We ran DFT-r2SCAN on Li2BeSi [F-43m] and found that its shear elastic modulus is 66 GPa and its modulus of elasticity is 148 GPa.

When NiO [Fm-3m] is calculated with r2SCAN+U, the shear elastic modulus is 107.8 GPa and the modulus of elasticity is 277 GPa. As measured, NiO (Fm-3m) has a shear modulus of 84 GPa (298 K, fully dense) and a Young's modulus of 220 GPa (298 K, fully dense).

When HgZnTe2 [I-42d] is calculated with r2SCAN+rVV10, the shear elastic modulus is 19 GPa and the modulus of elasticity is 50 GPa.

When Hf2Co [I4/mcm, No. 140] is calculated with DFT-PBE, the shear elastic modulus is 30 GPa and the modulus of elasticity is 84 GPa.